At the r2SCAN shifted to the HSE06 gap level, rhombohedral sodium platinum oxide Na4Pt3O8 (R-3m, #166) shows a static refractive index n(0) of 2.13, a high-frequency dielectric constant ε_∞ of 4.55, a real part of the complex refractive index at 589 nm of 2.22, a birefringence Δn at long wavelengths of 0.232, a birefringence Δn at 589 nm of 0.262 and an Abbe value of 18.
According to DD-RSH-CAM, Cl substituting for O (Cl_O) in monoclinic Ba2Si3O8 (P21, #4) (site 2a at 0.5 0.36 0.71) has a charge-state transition level (+1/−1) referenced to the VBM of 5.34 eV and a charge-state transition level (+1/−1) under the CBM of 3.42 eV.
At the r2SCAN+U level, monoclinic barium silver plutonium oxide Ba2AgPuO6 (C2/m, #12) shows a mean Ag Bader volume of 16.3 Å³, a mean Ba Bader volume of 23.8 Å³, a mean Pu Bader volume of 12.8 Å³ and a mean O Bader volume of 13.9 Å³.
At the r2SCAN + spin-orbit coupling level, conduction-band electrons in trigonal ScSiTe3 (P-31m, #162) (remark: The undoped crystal's own electrons and holes change the coefficient by 10 μV/K or more up to 10¹⁸ per cm³ at 600 K and up to 10¹⁹ at 900 K, and the second set's often at heavier doping and lower temperature too. Those values, of which some even have their sign reversed, hang on the gap, and on giving electrons and holes the same relaxation time. r2SCAN usually makes a gap too narrow. HSE06 gives these bands a gap of 0.97 eV) shows a S (900 K, doping 1e+18 cm⁻³) of 16 μV/K, a S (900 K, doping 1e+19 cm⁻³) of -323 μV/K, a S (900 K, doping 1e+20 cm⁻³) of -297 μV/K and a S (900 K, doping 1e+21 cm⁻³) of -114 μV/K.